Computed values

Crystal, Space group, Method, Result
BiCa4Se2I, I4/mmm, r2SCAN, cell volume 484.8 Å³; number of formula units Z 2; volume per atom 30.30 Å³
B4Ge, R-3m, LDA, cell volume V (hexagonal axes) 418.1 Å³; number of atoms in the cell 45
Rb6H4ClF, C2/m, r2SCAN+D3(BJ), volume of the conventional unit cell 649.5 Å³; number of formula units Z 2
tetradymite-type Bi2Se2Te, -, PBE+D3(BJ), cell volume V (hexagonal axes) 447.1 Å³; number of atoms in the cell 15
MoTiC, I-4m2, MACE-MPA-0 (machine-learned potential), unit cell volume (12 atoms) 156.3 Å³
AlIn5Cu6O12, P-31m, r2SCAN+U, cell volume 312.5 Å³; number of atoms in the cell 24
Al5Ni4Pt, P4/mmm, PBEsol, cell volume (Z = 1) 123.0 Å³
Sn2Ta, P6_222, PET-OMAD-S (machine-learned potential), conventional cell volume 181.1 Å³; number of formula units Z 3
PtIr4Rh7, P-1, r2SCAN, unit cell volume (Z = 1) 167.9 Å³
Hf3Ga5, Pmmm, r2SCAN, conventional cell volume 140.2 Å³; number of formula units Z 1
Ni, Fm-3m, MACE-MPA-0 (machine-learned potential), unit cell volume 43.66 Å³; number of atoms in the cell 4
V25O32, P1, r2SCAN+U, volume of the conventional unit cell 595.6 Å³; number of atoms in the cell 57
Al2GaBAs4, P3m1, optB88-vdW, unit cell volume (8 atoms) 171.3 Å³
MgSr4Ba5, P4/mmm, MACE-MPA-0 (machine-learned potential), volume of the conventional unit cell (Z = 1) 551.4 Å³
IrRhCdGa, F-43m, optB86b-vdW, unit cell volume 242.9 Å³; number of atoms in the cell 16
SmInS3, Pnma, HSE06+D3, cell volume V (Z = 4) 409.6 Å³
zirconium ditelluride (ZrTe2), P6_3/mmc, r2SCAN+rVV10, unit cell volume (6 atoms) 188.9 Å³; volume per atom 31.48 Å³
BaZnBO3F, P-6, r2SCAN, cell volume V (Z = 1) 95.27 Å³
Sn2SSe3, R-3m, r2SCAN+D3(BJ), "cell volume (hexagonal axes, 36 atoms) 931.1 Å³"
In2AlMgSr2, Cm, r2SCAN, volume of the unit cell (12 atoms) 346.9 Å³
Bi2Mg2NaK, P4mm, PBEsol, unit cell volume 185.7 Å³; number of formula units Z 1
ZnBeHgTe3, P3m1, LDA, volume of the conventional unit cell (Z = 1) 161.9 Å³; volume per atom 26.99 Å³
A15 PtNb3, -, PBEsol, unit cell volume 134.7 Å³; number of atoms in the cell 8
Co4Ca2Si2GeSb, Amm2, r2SCAN, unit cell volume 323.4 Å³; number of atoms in the cell 20; volume per atom 16.17 Å³
MgSc4N3F, P3m1, r2SCAN, unit cell volume (9 atoms) 123.6 Å³
CsTaS3, Pna21, r2SCAN, cell volume (20 atoms) 608.6 Å³
Rh4ZnMgO8, F-43m, PBEsol, volume of the conventional unit cell 623.8 Å³; number of atoms in the cell 56; volume per atom 11.14 Å³
W7Si3, R-3m, r2SCAN, "volume of the unit cell (hexagonal axes, 30 atoms) 443.7 Å³; volume per atom 14.79 Å³"
Au2ICl3, P3_112, r2SCAN, volume of the unit cell (18 atoms) 615.2 Å³; volume per atom 34.18 Å³
AuMgBaSiGe, C222_1, PET-MAD-S 1.6 (machine-learned potential), cell volume 451.6 Å³; number of formula units Z 4
Pt4Fe, I4/m, EAM (force field), volume of the conventional unit cell 141.1 Å³; number of formula units Z 2
ScNaS2, R-3m, r2SCAN, "cell volume (hexagonal axes, Z = 3) 241.1 Å³"